First-principles data

RbIrPbH6 [P3m1]
functional: G0W0@r²SCAN (with r²SCAN's spin-orbit coupling added)
computed min. direct gap (G0W0, incl. SOC): 3.40 eV
computed minimum direct gap minus fundamental gap from G0W0 with spin-orbit coupling: 0.23 eV

CaSi2H4I2 [C2/m]
functional: G0W0@r²SCAN (with r²SCAN's spin-orbit coupling added)
computed min. direct gap (G0W0, incl. SOC): 4.81 eV
computed minimum direct gap minus fundamental gap from G0W0 with spin-orbit coupling: 0.41 eV

Ra2P2S6 [R-3m]
functional: G0W0@r²SCAN (with r²SCAN's spin-orbit coupling added)
computed min. direct gap (G0W0, incl. SOC): 4.12 eV
computed minimum direct gap minus fundamental gap from G0W0 with spin-orbit coupling: 0.03 eV

hexagonal Ge2Sb2TeSe4
functional: G0W0@r²SCAN (with r²SCAN's spin-orbit coupling added)
computed min. direct gap (G0W0, incl. SOC): 0.70 eV
computed minimum direct gap minus fundamental gap from G0W0 with spin-orbit coupling: 0.07 eV

Cs2AuF [Pmmm]
functional: G0W0@r²SCAN (with r²SCAN's spin-orbit coupling added)
computed min. direct gap (G0W0, incl. SOC): 2.80 eV
computed minimum direct gap minus fundamental gap from G0W0 with spin-orbit coupling: 0.00 eV